## In<sub>5</sub>NP<sub>2</sub>As<sub>2</sub> (space group No. 160)
PET-OMat-S (machine-learned potential) results
cell volume (hexagonal axes): 764.7 Å³
number of atoms in the cell: 30
volume per atom: 25.49 Å³

## YPt<sub>2</sub>Ge<sub>2</sub> (space group No. 139)
HSE06 hybrid DFT results
volume of the conventional unit cell: 184.3 Å³
number of formula units Z: 2
volume per atom: 18.43 Å³

## Sm<sub>3</sub>NiAl<sub>3</sub>Si<sub>2</sub> (space group No. 189)
r2SCAN meta-GGA results
unit cell volume: 177.6 Å³
number of atoms in the cell: 9

## LiAg<sub>2</sub>Ge (space group No. 225)
MACE-MPA-0 (machine-learned potential) results
unit-cell volume: 264.2 Å³
number of atoms in the cell: 16
volume per atom: 16.51 Å³

## BaEu<sub>4</sub>Y (space group No. 123)
HSE06 hybrid DFT results
remark: doubtful: it relaxed to a cell whose proportions differ from the given one's by over 8%
unit cell volume: 300.0 Å³
number of atoms in the cell: 6

## KSiBO4 (space group I-4)
r2SCAN meta-GGA results
cell volume: 171.9 Å³
number of formula units Z: 2
volume per atom: 12.28 Å³

## HfTaNi<sub>6</sub> (space group No. 187)
r2SCAN+rVV10 results
unit-cell volume (Z = 1): 97.32 Å³

## In<sub>2</sub>AlGaN<sub>4</sub> (space group No. 6)
DFT-LDA results
unit cell volume (8 atoms): 102.4 Å³

## MgTiTa2O8 (space group P2)
r2SCAN meta-GGA results
volume of the conventional unit cell (12 atoms): 131.6 Å³

## Na<sub>2</sub>CaZrO<sub>4</sub> (space group No. 2)
MACE-MPA-0+D3(BJ) (machine-learned potential) results
unit-cell volume: 312.2 Å³
number of formula units Z: 3
volume per atom: 13.01 Å³

## β-LaYbS<sub>3</sub>
r2SCAN+rVV10 results
volume of the conventional unit cell (20 atoms): 472.4 Å³

## TiCu<sub>2</sub> (space group No. 191)
EAM (force field) results
unit cell volume (Z = 1): 42.07 Å³